Calculated properties

[r2SCAN+rVV10] O7 Ru1 Ti2 [Cm] (remark: the magnetic order is undecided): maximum local magnetic moment = 1.01 μ_B, saturation magnetization = 0.15 T, modulus of the electron spin polarization P(E_F) = 64 %
[r2SCAN+rVV10] LiC5H3O2N4·2H2O [P1]: C44 = 15.9 GPa, C55 = 13.5 GPa, C66 = 29.8 GPa, C14 = 2.2 GPa, C15 = -4.5 GPa, C16 = -19.8 GPa
[r²SCAN] Cs1 O12 P4 Y1 [P2_1/c]: electron effective mass for density of states calculations = 0.56 m_0, 300 K effective density of conduction-band states N_C = 1e+19 cm^-3, E_CB2 − E_CB1 = 0.33 eV, hole effective mass = 31 m_0, hole DOS effective mass = 15 m_0, valence band effective density of states N_v at 300 K = 1.5e+21 cm^-3
[r²SCAN] YGe2 [Cmmm]: resistivity temperature coefficient α at 300 K = 0.35 % per K, 77 K resistivity = 12 micro-ohm cm, resistivity of a 8 nm nanowire along the most favorable of the three axes at 300 K = 64 micro-ohm cm, 300 K current-weighted mean free path of conduction electrons = 4.9 nm, Drude scattering time τ at 300 K = 6.5 fs, Wiedemann–Franz estimate of κ_e at T = 300 K = 13 W/mK